Calculations on MnNbVO6 (space group Cm) with r²SCAN+U yield a maximum spin moment within an atomic sphere of 4.13 μB.

Calculations on SrAg2PbCl6 (space group R-3) with HSE06 yield a calculated Eg (direct) of 4.80 eV, a bandgap calculated with spin–orbit coupling (SOC) of 3.97 eV and a calculated SOC-corrected minimum direct gap of 4.02 eV.

With r²SCAN+U, we obtain for ScCrNbO6 (space group P-31c) an effective hole mass parallel to the ab plane of 11 m_e and a c-axis hole effective mass of 5.4 m_e.

Calculations on C11H9CuIN3O (space group P-1) with r²SCAN+rVV10 yield a bulk elastic modulus of 12 GPa.

With r2SCAN, we obtain for NiPtAl4 (space group P4/mmm) ((1+1) SL) a mean atomic volume of 16.0 Å^3/atom.

Calculations on Ag2CdGeTeSe3 (space group Cm) with r²SCAN+rVV10 yield a stiffness coefficient c46 of 0.2 GPa.

With r2SCAN, we obtain for the (11-20) facet of CaS (calcium monosulfide) (space group P63/mmc) a surface energy γ of 1.00 J/m2.

Calculations on an oxygen vacancy (V_O) in X2-yttrium oxyorthosilicate (8f site at (0.09, 0.5, 0.14)) with DD-RSH-CAM (remark: further charges may be stable) yield a (2+/0) level relative to the valence band maximum of 5.08 eV, a (2+/0) level's depth below the conduction band minimum of 3.17 eV, a (0/-) level relative to the valence band maximum of 7.48 eV, a (0/-) level's depth below the conduction band minimum of 0.77 eV, a (-/2-) level relative to the valence band maximum of 7.88 eV and a (-/2-) level's depth below the conduction band minimum of 0.37 eV.

With r²SCAN+U, we obtain for CuAl2O4 (space group I41/amd) a magnetic moment per atom of 0.00 μB per atom.

Calculations on an yttrium-for-zirconium substitution next to a lanthanum-for-hafnium substitution (Y_Zr–La_Hf) in ordered Hf0.5Zr0.5O2 (space group Pc) (ordered alloy) with r2SCAN (remark: the host may rearrange around La_Hf–Y_Zr(+2); the host may rearrange around La_Hf–Y_Zr(+1)) yield a (2+/+) level relative to the valence band maximum of -0.07 eV.

With PET-OMat-S (machine-learned potential), we obtain for ordered Hf0.5Zr0.5Ti4Mn (space group P-1) a transverse elastic wave velocity in the polycrystal of 2.913 km/s and a Debye temperature (elastic) of 378.4 K.

With r2SCAN, we obtain for a Ba/BAs(001) Schottky junction an areal energy density of the interface of -2.62 J/m2.

With TPSS, we obtain for GaAl2B2Sb5 (space group R3m) (remark: doubtful: it includes the strain energy of another functional's geometry) a heat of formation of 0.24 eV atom⁻¹.

With r²SCAN+U shifted to the HSE06 gap, we obtain for Fe3Ge2O8 (space group P21/c) a long-wavelength refractive index of 2.07, a high-frequency dielectric constant of 4.28, a refractive index n (λ = 589 nm) of 2.00, a static electronic birefringence of 0.072, a birefringence at 589 nm of 0.388 and a direct absorption edge (α = 1 μm⁻¹) of 1.91 eV.

Calculations on MnV2S3 (space group P63/mcm) with r2SCAN yield a heat of formation of -1.24 eV atom⁻¹.

Calculations on AgPaSiO5 (space group C2/c) with r2SCAN yield a conduction-band density-of-states effective mass of 23 m_e, a Nc at 300 K of 2.7e+21 per cm³, a spacing of the two lowest CBs of 0.00 eV, a mh of 6.0 m_e, a mh* (DOS) of 10 m_e and an effective density of states in the valence band at 300 K of 8.5e+20 per cm³.